Calculations on Bi2OSe2 (P4/nmm) with full matrix elements in PBEsol, on HSE06's bands yield an electron mobility from full matrix elements of 350 cm²/(V s).